DFT results

Calculations on ScTlSe2 (R-3m, #166) with PET-OMat-S (machine-learned potential) yield a volume of the conventional unit cell (hexagonal axes, 12 atoms) of 319.1 Å³.
Calculations on BaMnFeP2 (I-4m2, #119) with r²SCAN yield a volume of the conventional unit cell of 201.6 Å³ and a number of formula units Z of 2.
Calculations on ordered Nb0.5Ta0.5C (P-6m2, #187) with PET-OMat-S (machine-learned potential) yield a volume of the conventional unit cell of 53.24 Å³, a number of atoms in the cell of 4 and a volume per atom of 13.31 Å³.
Calculations on Mg15MoSi16O48 (Cm, #8) with r²SCAN yield a volume of the conventional unit cell of 1317 Å³ and a number of formula units Z of 2.
With PBEsol, we obtain for Ta4NbW (Amm2, #38) a volume of the conventional unit cell of 206.9 Å³ and a number of formula units Z of 2.
Calculations on AlB2-type MgB2 (P6/mmm) with r²SCAN yield a volume of the conventional unit cell (3 atoms) of 28.65 Å³.
With PET-MAD-S 1.6 (machine-learned potential), we obtain for SrIrIn2 (Cmcm) a volume of the conventional unit cell (16 atoms) of 388.7 Å³.
With MACE-MPA-0 (machine-learned potential), we obtain for ScTa2Ga4 (I4/mmm) a volume of the conventional unit cell of 240.8 Å³ and a number of atoms in the cell of 14.
With LDA, we obtain for tetragonal TlS (I4/mcm) a volume of the conventional unit cell (Z = 8) of 384.2 Å³.
With r²SCAN, we obtain for Sc2HfZr4Ir3 (P4/mbm, #127) a volume of the conventional unit cell of 419.4 Å³ and a number of formula units Z of 2.
With PET-OMat-S (machine-learned potential), we obtain for HfMo2WN2 (P4mm, #99) a volume of the conventional unit cell of 75.79 Å³ and a number of atoms in the cell of 6.
Calculations on wurtzite BeTe (P63mc, #186) with PET-MAD-S 1.6+D3(BJ) (machine-learned potential) yield a volume of the conventional unit cell of 89.09 Å³, a number of formula units Z of 2 and a volume per atom of 22.27 Å³.